Calculated properties

## SrMn2Sb2 (P-3m1)
r2SCAN+rVV10 results
volume of the conventional unit cell (5 atoms): 138.9 Å³

## Ca7CuV4O12 (P3m1)
HSE06 results
conventional cell volume: 290.2 Å³
number of formula units Z: 1
volume per atom: 12.09 Å³

## Ti2AgAu (P4mm)
r2SCAN results
cell volume (4 atoms): 67.28 Å³
volume per atom: 16.82 Å³

## C12H12Br2MnN4O2 (C2/c)
r2SCAN+rVV10 results
cell volume: 1444 Å³
number of formula units Z: 4

## AlN (Fm-3m)
r2SCAN results
conventional cell volume (8 atoms): 65.63 Å³
volume per atom: 8.204 Å³

## Ag2HgSnTe2S2 (C2)
r2SCAN+rVV10 results
unit cell volume (Z = 2): 451.2 Å³

## ordered Sr0.5Ca0.5F2 (Pnma)
r2SCAN results
cell volume: 319.4 Å³
number of atoms in the cell: 24

## Cs4KMn3Br12 (Im-3m)
r2SCAN+U+rVV10 results
conventional cell volume (40 atoms): 1322 Å³

## Bi4S3Te3 (Cm)
PET-MAD-S 1.6+D3(BJ) (machine-learned potential) results
cell volume V: 601.6 Å³
number of formula units Z: 2

## Dy2OS2 (Pnma)
r2SCAN results
cell volume: 396.6 Å³
number of formula units Z: 4
volume per atom: 19.83 Å³

## W6AlGa2C3 (Cm)
SevenNet-0 (machine-learned potential) results
cell volume V (Z = 2): 321.0 Å³

## Pd6SnSb2 (P-62m)
PBEsol results
volume of the unit cell: 150.7 Å³
number of atoms in the cell: 9

## CsRbPb2Br6 (P4/mmm)
PBE results
unit cell volume: 861.5 Å³
number of formula units Z: 2

## Nb2RhNiCu2Al2 (P-4m2)
r2SCAN+rVV10 results
cell volume (Z = 1): 111.2 Å³
volume per atom: 13.90 Å³

## RbCaH3 (Pm-3m)
r2SCAN results
cell volume V: 92.26 Å³
number of formula units Z: 1
volume per atom: 18.45 Å³

## cubic Laves phase HfZn2
PBEsol results
volume of the unit cell (24 atoms): 378.3 Å³